DFT results

Sb2Ga2AlN5 (space group R3m); r2SCAN; volume of the conventional unit cell (hexagonal axes, Z = 3) 439.1 Å³
PbF2 (space group Fm-3m); BLYP; volume of the conventional unit cell (12 atoms) 218.0 Å³